## MgAl$_2$TiN$_4$ in No. 31
DFT (r2SCAN) results
unit cell volume (16 atoms): 181.4 Å³

## Zr$_3$Zn$_3$N in No. 227
DFT-PBEsol results
unit cell volume (112 atoms): 1721 Å³